DFT results

a model fitted to full electron-phonon transport (PBEsol, on bands fitted to HSE06's, with spin-orbit coupling) run on Rb2GeTeO6 (R3) finished: optimised power factor S²σ for hole doping (directional mean, model calibrated on full matrix elements) = 4.1 μW/(cm K²)